Computed values

Compound  Space group  Case  Method  Remark  Result
glassy indium zinc oxide (Zn/(In+Zn) = 0.23)  -  -  r2SCAN+rVV10  a learned potential made the glass; this method failed its lab check; its conductivities tend to be low  AF thermal conductivity at 100 K 0.462 W/m-K; AF thermal conductivity at 150 K 0.599 W/m-K; AF thermal conductivity at 200 K 0.693 W/m-K; AF thermal conductivity at 250 K 0.755 W/m-K; AF thermal conductivity at 400 K 0.848 W/m-K; AF thermal conductivity at 500 K 0.875 W/m-K
SrCuThSe4  P21/m  -  r2SCAN+rVV10  -  Bader partial charge averaged over Sr sites 1.53 e; Bader partial charge averaged over Cu sites 0.33 e; Bader partial charge averaged over Th sites 2.21 e; Bader partial charge averaged over Se sites -1.02 e
B4 zinc monoxide  -  pair made of an In substitutional on Zn and an Al substitutional on Zn (InZn–AlZn)  DFT (r2SCAN)  -  E_rel (lowest found at r = 4.56 Å, q = +2, zero at the nearest pair) -0.14 eV
periclase (magnesium monoxide)  -  pair made of an interstitial H atom and a Mg monovacancy (H_i–V_Mg)  hybrid DFT (HSE06)  -  binding energy of the complex ((V_Mg–H_i)^{•} formed from V_Mg^{×} + H_i^{•}, positive if bound) 1.91 eV; binding energy of the complex ((V_Mg–H_i)^{×} formed from V_Mg′ + H_i^{•}, positive if bound) 2.43 eV; binding energy of the complex ((V_Mg–H_i)′ formed from V_Mg′′ + H_i^{•}, positive if bound) 2.77 eV; binding energy of the complex ((V_Mg–H_i)′′′ formed from V_Mg′′ + H_i′, positive if bound) -0.55 eV
Ti2Fe2Ir2SnAl  P-4m2  uniaxially strained by -3% along [110]  DFT (PBEsol)  -  near-Fermi-level density of states (DOS, window half-width ≈ 0.2 eV) 0.340 states/eV per atom; spin polarisation of the electronic states near the Fermi level 37.94 %; largest local spin magnetic moment μ_spin 0.556 μ_B; uniaxial tensile stress (negative in compression) -7.625 GPa
Rb4IrO4  I4/m  -  DFT (r2SCAN)  -  SOC-corrected cohesive energy 3.65 eV per atom
YSb3S6  P21/m  -  perturbation theory (r2SCAN)  -  high-frequency dielectric constant used as input to AMSET 9.0
Nb6SnS8  P-3  O substitutional on S (OS) (6-fold site), 1 of 16 replaced  hybrid DFT (HSE06)  doubtful: this method may have relaxed the cell to another structure than the given one  substitution energy E_sub -0.26 eV
HfRhZn  Cmcm  -  DFT (r2SCAN)  -  shear elastic modulus 69.0 GPa; modulus of elasticity 182 GPa; Poisson ratio 0.32; calculated density 11.7 g/cc; bulk modulus under hydrostatic loading 166 GPa; universal anisotropy index A^U 0.22
Ba2Sn  I4/mmm  -  DFT (PBEsol)  -  calculated density 5.076 g/cc; unit cell dimension a 4.357 Å; average distance from the Sn site to its 8 nearest neighbors 3.536 Å
RbPt2S3  R-3m  -  hybrid DFT (HSE06)  -  average volume per atom 24.7 Å³/atom
CaPtH6  R-3m  -  DFT (r2SCAN)  -  mean Bader basin volume V_Bader of Ca 13.7 Å³; mean Bader basin volume V_Bader of Pt 20.7 Å³; mean Bader basin volume V_Bader of H 6.7 Å³